{"compound": "BaSi₂P₂", "space_group": "P4₂mc, tetragonal", "system": "Hᵢ defect", "method": "HSE", "trap level E_t − E_v (+1/−1) [eV]": 0.90, "trap depth E_c − E_t (+1/−1) [eV]": 0.44}
{"compound": "TaNbCl₆Br₂", "space_group": "C2, monoclinic", "method": "r2SCAN+D3(BJ)", "electron effective mass m* [m_e]": 2.31}
{"compound": "Li2RuH6", "space_group": "Immm", "method": "r²SCAN", "m*_h,a [m_e]": 0.96}
{"compound": "Na₂Pb₃PaSe₆", "space_group": "C2/m, monoclinic", "method": "r2SCAN+rVV10", "μ_0M_s [T]": 0.035}
{"compound": "K2PbBe2F8", "space_group": "R-3m", "system": "electrons", "method": "HSE06 with spin–orbit coupling", "peak thermoelectric power factor per relaxation time at 300 K [×10¹⁰ W/(m K² s)]": 11, "peak thermoelectric power factor per relaxation time at 600 K [×10¹⁰ W/(m K² s)]": 10, "peak thermoelectric power factor per relaxation time at 900 K [×10¹⁰ W/(m K² s)]": 7.8}
{"compound": "Zn4SSeTe2", "space_group": "P3m1", "method": "SevenNet-l3i5 (machine-learned potential)", "lowest zone-center optical phonon frequency (negative if imaginary) [1/cm]": 33.10}
{"compound": "Sc₄AgIn", "space_group": "C2/m, monoclinic", "method": "r²SCAN", "Sc 3d orbital occupancy per atom": 1.8, "centre of gravity of the occupied Sc 3d states with respect to the Fermi energy [eV]": -1.30, "Ag 4d orbital occupancy per atom": 9.7, "centre of gravity of the occupied Ag 4d states with respect to the Fermi energy [eV]": -5.27, "In 5s orbital occupancy per atom": 1.3, "centre of gravity of the occupied In 5s states with respect to the Fermi energy [eV]": -5.89}
{"compound": "HT-clinoenstatite magnesium metasilicate", "system": "Al(Si) defect", "method": "r2SCAN with HSE06 band edges", "trap level E_t − E_v (0/−1) [eV]": 1.63, "trap depth E_c − E_t (0/−1) [eV]": 4.95}
{"compound": "La₃Ag₂Sn₄", "space_group": "C2/m, monoclinic", "method": "r²SCAN", "mean Bader charge on lanthanum atoms [e]": 1.48, "mean Bader charge on silver atoms [e]": -0.62, "mean Bader charge on tin atoms [e]": -0.80}
{"compound": "HfZrN2", "space_group": "I41/amd", "method": "r²SCAN", "rigidity modulus [GPa]": 164, "modulus of elasticity [GPa]": 411}
{"compound": "TiPdAg", "space_group": "I4mm, tetragonal", "method": "r²SCAN", "density of states at the Fermi level [per eV per atom]": 0.51}
{"compound": "rhombohedral boron monosulfide", "system": "P(S) defect", "method": "r2SCAN+rVV10 with HSE06 band edges", "no. of unpaired electrons for defect charge 0": 1, "no. of unpaired electrons for defect charge -1": 0.00}
{"compound": "Mn₅FeCo₆", "space_group": "Cmmm, orthorhombic", "method": "r²SCAN", "formation energy from the elements [eV per atom]": -0.12}
{"compound": "Y₅In₂O₂", "space_group": "Imma, orthorhombic", "method": "r2SCAN, for its lowest face", "E_surf [J/m²]": 0.92, "work function [eV]": 2.87}
{"compound": "Mg4Pd15Sb", "space_group": "P4/mmm", "method": "r²SCAN", "L*": 82, "CIELAB a*": 1, "CIELAB b*": -1, "colour coordinate C* (CIELAB)": 1}
{"compound": "YMg₃Pd₂", "space_group": "Immm, orthorhombic", "method": "r²SCAN", "formation energy from the elements [eV per atom]": -0.54}
{"compound": "Co2P2O7", "space_group": "P21/c", "method": "r2SCAN+U", "remark": "without LO-TO splitting", "highest phonon wavenumber at q = 0 (without LO–TO splitting) [1/cm]": 1195}
{"compound": "HfTi2Mo", "space_group": "P4/mmm", "method": "r²SCAN", "bandgap calculated with spin–orbit coupling (SOC) [eV]": 0.00}
{"compound": "α-gallium nitride", "system": "(Be(Ga)–Zn(Ga)) defect complex", "method": "HSE", "pair binding energy (> 0 is attractive) for E_F at midgap [eV]": -0.45, "pair binding energy (> 0 is attractive) for E_F at the CBM [eV]": -0.45, "pair binding energy (> 0 is attractive) for neutral defects [eV]": 0.26}
{"compound": "Y₂NiP", "space_group": "Amm2, orthorhombic", "method": "HSE", "remark": "doubtful: it includes the strain energy of another functional's geometry", "formation energy from the elements [eV per atom]": -1.10}
{"compound": "Pd₂AgZn", "space_group": "Fm-3m, cubic", "system": "at 8 gigapascals", "method": "BEEF-vdW", "mean atomic volume [A^3/atom]": 15.1}
{"compound": "In3TiCu2O6", "space_group": "C2/m", "method": "WC", "remark": "doubtful", "spin polarization near the Fermi level [%]": 13.18, "maximum site-projected spin moment [μ_B]": 0.475}
{"compound": "MoN₂ (molybdenum dinitride)", "space_group": "P6₃/mmc, hexagonal", "method": "r²SCAN", "lattice vibrational free energy at 50 K [meV atom⁻¹]": 102, "lattice vibrational free energy at 100 K [meV atom⁻¹]": 101, "lattice vibrational free energy at 200 K [meV atom⁻¹]": 98, "lattice vibrational free energy at 298 K [meV atom⁻¹]": 90, "lattice vibrational free energy at 600 K [meV atom⁻¹]": 37, "lattice vibrational free energy at 1000 K [meV atom⁻¹]": -85}
{"compound": "ZrTi₃N", "space_group": "Pm-3m, cubic", "system": "(310) facet", "method": "r²SCAN", "specific surface energy [J/m²]": 2.00}
{"compound": "Mg₂Rh₃Sb₂", "space_group": "R3m, rhombohedral", "method": "r²SCAN", "spectral reflectance R(λ) at 450 nm [%]": 36, "spectral reflectance R(λ) at 550 nm [%]": 44, "spectral reflectance R(λ) at 633 nm [%]": 54, "spectral reflectance R(λ) at 650 nm [%]": 57}
{"compound": "CaNi3Al2", "space_group": "P6/mmm", "method": "GGA-PBEsol", "in-plane ρλ product [10⁻¹⁶ Ω m²]": 36.04, "ρλ product along [001] [10⁻¹⁶ Ω m²]": 6.596, "ν_H": 0.246, "polycrystalline longitudinal sound velocity [km/s]": 6.434, "polycrystalline transverse sound velocity [km/s]": 3.734, "elastic Debye temperature θ_D [K]": 503.5}
{"compound": "Mg3TeSe2", "space_group": "Cc", "method": "Boltzmann equation in r2SCAN+rVV10", "coherence fraction κ_C/(κ_P + κ_C) at 300 K from r2SCAN BTE calculations [%]": 1.19, "ratio of largest to smallest principal lattice thermal conductivity at 300 K from the phonon Boltzmann equation at the r²SCAN level": 1.18, "lattice thermal conductivity along the least conductive direction at 300 K (BTE, r2SCAN) [W/mK]": 8.70, "mean fractional phonon linewidth at T = 300 K from r²SCAN Boltzmann transport calculations [%]": 0.71, "directionally averaged lattice thermal conductivity κ_L at 300 K from the r2SCAN phonon BTE [W/mK]": 9.65, "orientationally averaged lattice contribution to the thermal conductivity for a crystallite size of 20 nm at 300 K (vdW-corrected r2SCAN) [W/mK]": 2.4}
{"compound": "BaSeS", "space_group": "Cmcm, orthorhombic", "system": "atomically thin sheet, N = 3 layers", "method": "optB86b-vdW", "conduction band minimum below the vacuum level [eV]": 3.54}
{"compound": "HgZnTe₂", "space_group": "Pmn2₁, orthorhombic", "method": "HSE06 with spin–orbit coupling", "ratio of electrical conductivity to relaxation time at 600 K without doping [×10¹⁸ per Ω m s]": 0.0029, "ratio of electrical conductivity to relaxation time at 900 K without doping [×10¹⁸ per Ω m s]": 0.051}
{"compound": "Ir₂PtGe₄", "space_group": "C2/m, monoclinic", "method": "r²SCAN", "elastic constant C11 [GPa]": 200, "elastic constant C12 [GPa]": 91.3, "elastic constant C13 [GPa]": 77.8, "elastic constant C22 [GPa]": 200, "elastic constant C23 [GPa]": 120, "elastic constant C33 [GPa]": 271}
{"compound": "Sr2PdCu3As4", "space_group": "P-4m2", "method": "r²SCAN", "spectral reflectance R(λ) at 450 nm [%]": 32, "spectral reflectance R(λ) at 550 nm [%]": 28, "spectral reflectance R(λ) at 633 nm [%]": 49, "spectral reflectance R(λ) at 650 nm [%]": 51}
{"compound": "CoPd₂Al₈", "space_group": "C2/m, monoclinic", "method": "r²SCAN", "average QTAIM atomic volume of Co [Å^3]": 30.4, "average QTAIM atomic volume of Pd [Å^3]": 28.2, "average QTAIM atomic volume of Al [Å^3]": 10.0}